Calculated properties

compound; space group; method; result
CaF2; Fm-3m; PBEsol, at 300 K with vibrations, on the crystal relaxed again in that; "unit cell volume (12 atoms) 163.0 Å³; volume per atom 13.58 Å³"
BaHgS2; Pmc2_1; revPBE+D3; "unit cell volume 439.0 Å³; number of atoms in the cell 16; volume per atom 27.44 Å³"
Tm4Zr5Fe2As4; P4/mbm; PBE; "unit cell volume (Z = 2) 609.6 Å³; volume per atom 20.32 Å³"
GeH3Cl; Cmc21; rVV10; unit cell volume (20 atoms) 309.3 Å³
MoSSe; P3m1; PBE+D3(BJ); unit cell volume (12 atoms) 221.4 Å³
BaZrWN4; I-4; r2SCAN; "unit cell volume 292.0 Å³; number of formula units Z 2"
BaTiSeS2; P4/mmm; r2SCAN; unit cell volume (Z = 1) 117.8 Å³
ScSe; P6_3/mmc; rSCAN; "unit cell volume (8 atoms) 162.5 Å³; volume per atom 20.31 Å³"
GaBN2; P3m1; LDA; "unit cell volume 34.43 Å³; number of atoms in the cell 4"
Y2InGaSe6; P-3m1; r2SCAN; "unit cell volume 291.8 Å³; number of formula units Z 1"
Mn3OF5; C2/m; r²SCAN+U; "unit cell volume 449.6 Å³; number of formula units Z 4"
Ti2MoCu; P4/mmm; rev-vdW-DF2; "unit cell volume 60.00 Å³; number of atoms in the cell 4"
CrB-type NbB; -; SevenNet-0 (machine-learned potential); "unit cell volume 92.54 Å³; number of formula units Z 4; volume per atom 11.57 Å³"
Mg5ZnS3Se3; R3; AM05; unit cell volume (hexagonal axes, Z = 3) 859.6 Å³
Hg3ZnSe2Cl4; Cmc2_1; r2SCAN; "unit cell volume 1122 Å³; number of atoms in the cell 40; volume per atom 28.05 Å³"
Sc4SiGeS2; I-4m2; r²SCAN+SOC; "unit cell volume (16 atoms) 308.8 Å³; volume per atom 19.30 Å³"
BaCuSi2; Cmcm; vdW-DF-cx; unit cell volume (16 atoms) 336.5 Å³
YGa8V7O24; P-3m1; r²SCAN+U; "unit cell volume 422.4 Å³; number of atoms in the cell 40; volume per atom 10.56 Å³"
ScOBiS2; P4/nmm; r²SCAN+D3(BJ); "unit cell volume 199.0 Å³; number of formula units Z 2; volume per atom 19.90 Å³"
CdHg3ZnS5; R3m; PBEsol; unit cell volume (hexagonal axes, 30 atoms) 718.4 Å³
rock salt AgBr; Fm-3m; PBE+D3(BJ); unit cell volume (8 atoms) 191.8 Å³
Sr4AsSe2Cl; I4/mmm; r²SCAN+rVV10; unit cell volume (Z = 2) 485.0 Å³
Pb2ZrTaO6; P4/mmm; PBEsol; "unit cell volume 137.4 Å³; number of formula units Z 1; volume per atom 13.74 Å³"
FeCo3Ni3; I4mm; PET-OMat-S (machine-learned potential); "unit cell volume 152.7 Å³; number of formula units Z 2"
PdSnS3; C2/m; rVV10; "unit cell volume 479.3 Å³; number of formula units Z 4"
Pt3S5O; R3; HSE06+D3(BJ); unit cell volume (hexagonal axes, 27 atoms) 437.6 Å³
SrSn2Sb2; R-3m; rev-vdW-DF2; unit cell volume (hexagonal axes, 15 atoms) 489.0 Å³
MgHgSe2; Pmn2_1; r2SCAN; "unit cell volume 222.6 Å³; number of formula units Z 2"
PdSi2; Pnnm; r2SCAN; "unit cell volume 94.98 Å³; number of atoms in the cell 6; volume per atom 15.83 Å³"
Ta2NbMo; P4/mmm; r2SCAN; unit cell volume (4 atoms) 69.16 Å³
Li2HfF6; P-31m; PBEsol; unit cell volume (9 atoms) 97.81 Å³
CsInSe2; C2/c; PBEsol; "unit cell volume 585.8 Å³; number of formula units Z 4"